Simulation summary

r2SCAN+rVV10 gives KSrCdBr5 [C2/c, no. 15] a unit cell volume (Z = 4) of 1179 Å³.

r2SCAN+rVV10 predicts that As2Te3 [P-3m1, no. 164] has a unit cell volume (Z = 1) of 142.9 Å³.

PBEsol gives Hg5Se4Te [I-4m2, no. 119] a unit cell volume (20 atoms) of 601.9 Å³ and a volume per atom of 30.09 Å³.

r2SCAN gives In7GaSb5As3 [P3m1, no. 156] a unit cell volume of 512.1 Å³ and a number of formula units Z of 1.

HSE06 gives BeCd3S2Te2 [R3m, no. 160] a unit cell volume (hexagonal axes, 24 atoms) of 646.9 Å³.

rigid-ion Morse (force field) predicts that TiGeO4 [Pnc2, no. 30] has a unit cell volume of 118.5 Å³ and a number of atoms in the cell of 12.

PBEsol predicts that Cr3AgO8 [C2/m, no. 12] has a unit cell volume of 314.7 Å³ and a number of atoms in the cell of 24.

MACE-MPA-0+D3(BJ) (machine-learned potential) predicts that BiSbTe3 [R3m, no. 160] has a unit cell volume (hexagonal axes, 15 atoms) of 491.0 Å³ and a volume per atom of 32.73 Å³.

r2SCAN gives TiTaC2 [P6_3/mmc, no. 194] a unit cell volume (16 atoms) of 172.5 Å³.

r2SCAN gives La2Rh [R-3m] a unit cell volume (hexagonal axes) of 289.5 Å³, a number of formula units Z of 3 and a volume per atom of 32.16 Å³.

HSE06 gives V3Cr4W5 [Imm2] a unit cell volume (Z = 2) of 327.1 Å³.

PET-OMat-S (machine-learned potential) predicts that MnCu4Hg5 [P4/mmm, no. 123] has a unit cell volume (Z = 1) of 170.4 Å³.